Calculations on Sr<sub>2</sub>Pd<sub>4</sub>GeAs<sub>3</sub> in P-4m2, tetragonal with r2SCAN yield a unit cell volume of 198.7 Å³ and a number of formula units Z of 1. Calculations on YNiGe3 in Cmmm with revTPSS yield a unit cell volume (Z = 4) of 351.0 Å³ and a volume per atom of 17.55 Å³. With r2SCAN, we obtain for Au<sub>2</sub>TiAl in Fm-3m, cubic a unit cell volume (Z = 4) of 263.5 Å³. With PBEsol, we obtain for Cu<sub>2</sub>HgGeS<sub>3</sub>Te in Cm, monoclinic a unit cell volume of 342.4 Å³ and a number of formula units Z of 2. With MACE-MPA-0 (machine-learned potential), we obtain for Hf<sub>3</sub>SnGe<sub>2</sub>Si<sub>2</sub>O<sub>16</sub> in P1, triclinic a unit cell volume of 491.5 Å³ and a number of formula units Z of 1. Calculations on TaZrInAl in P4mm, tetragonal with r2SCAN yield a unit cell volume of 76.52 Å³ and a number of formula units Z of 1. With HSE06, we obtain for Al5PtNi2 in I4/mmm a unit cell volume (Z = 2) of 212.3 Å³. With r2SCAN, we obtain for VCoB<sub>3</sub> in Cmcm, orthorhombic a unit cell volume (Z = 4) of 154.0 Å³ and a volume per atom of 7.700 Å³. Calculations on NbVO<sub>5</sub> in P4/nmm, tetragonal with r2SCAN yield a unit cell volume (Z = 2) of 187.5 Å³ and a volume per atom of 13.39 Å³. Calculations on Al<sub>2</sub>B<sub>2</sub>N<sub>3</sub>As in Amm2, orthorhombic with MACE-MPA-0 (machine-learned potential) yield a unit cell volume (16 atoms) of 213.2 Å³. Calculations on SrPt<sub>4</sub>Sn<sub>12</sub> in Im-3, cubic with r2SCAN yield a unit cell volume of 853.1 Å³ and a number of atoms in the cell of 34. With r²SCAN+rVV10, we obtain for Cs<sub>2</sub>HfBr<sub>5</sub>I in I4mm, tetragonal a unit cell volume of 654.9 Å³, a number of formula units Z of 2 and a volume per atom of 36.38 Å³.